Calculations on monoclinic Ag$_{2}$GeS$_{3}$ (P2$_{1}$/c, monoclinic) with r2SCAN+rVV10 yield a net magnetic moment of 0.00 μB/atom. Calculations on rhombohedral CoNi$_{2}$Cu (R$\bar{3}$m, rhombohedral) with rev-vdW-DF2 yield a net magnetic moment of 0.66 μB/atom. Calculations on Mn2Fe2PdNi (P2/m) with vdW-DF-cx yield a net magnetic moment of 2.21 μB/atom. Calculations on monoclinic indium arsenate (InAsO$_{4}$) (C2/m, monoclinic) with r2SCAN+rVV10 yield a net magnetic moment of 0.00 μB/atom. With r2SCAN, we obtain for YNiRhGe2 (I-4m2) a net magnetic moment of 0.00 μB/atom. With r2SCAN, we obtain for triclinic BaY$_{2}$Si$_{2}$O$_{7}$F$_{2}$ (P$\bar{1}$, triclinic) a net magnetic moment of 0.00 μB/atom. With r2SCAN, we obtain for LiEuGdS3 (C2/m) a net magnetic moment of 0.00 μB/atom. With r2SCAN, we obtain for orthorhombic MnNi$_{4}$Pt$_{5}$ (Pmmm, orthorhombic) a net magnetic moment of 0.07 μB/atom.